CaSr5Te6 (space group C2/m) by r2SCAN+rVV10 => shear modulus G 23.8 GPa, Young's modulus (Y) 58.9 GPa, Poisson's ratio (μ) 0.24, ρ 4.76 g cm⁻³, modulus of hydrostatic compression 37.4 GPa, universal elastic anisotropy (AU) 0.92
Fm-3m NiO(100) on Fd-3m ZnGa2O4(100) by r2SCAN+rVV10 with HSE06 band edges => hole barrier from NiO into ZnGa2O4 2.86 eV, electron barrier from ZnGa2O4 into NiO 3.07 eV
TaSrN2 (space group R-3m) by r²SCAN => electrical resistivity at 300 K 56 μΩ cm
rhombohedral InBO3(10-11) covered by rhombohedral GaF3(01-12) by r2SCAN+rVV10 => W_sep 1.08 J m⁻², minimum distance across the interface d_min 1.86 Å, interface dipole barrier 1.96 eV